Calculated properties

r²SCAN predicts that Al2O5V in Cmcm has a net magnetic moment of 1.00 μB per formula unit.
HSEsol gives Cd8Mg7SnTe32Zn16 in P1 a magnetic moment per formula unit of 0.00 μB.
r²SCAN+U predicts that CeMoO4 in C2/c has a total spin moment of 2.00 μB per formula unit.
r²SCAN+rVV10 predicts that Bi2CuO4Br in C2/m has a total magnetic moment of 0.00 μB/formula unit.
PBEsol predicts that CrS6W in P4/nmm has a net moment per formula unit of 0.28 μB.
r²SCAN+U predicts that CoKO2 in Pna2_1 has a magnetic moment per formula unit of 0.00 μB.
r²SCAN+U gives NiO10Pa4 in P-1 a net magnetic moment of 0.00 μB per formula unit.
r²SCAN predicts that GdTaGe in P4/nmm has a net magnetic moment per formula unit of 7.72 μB.
r²SCAN+U predicts that In2O5V in Pna2_1 (remark: the magnetic order is undecided) has a total spin moment of 1.00 μB/formula unit.
r²SCAN+U predicts that AuCo2CuO4 in R-3m has a net moment per formula unit of 0.00 μB.
r²SCAN gives diniobium nitride in Pnnm a net magnetic moment per formula unit of 0.00 μB.
r²SCAN predicts that CoFe7N2 in Fm-3m has a total spin moment of 20.91 μB/formula unit.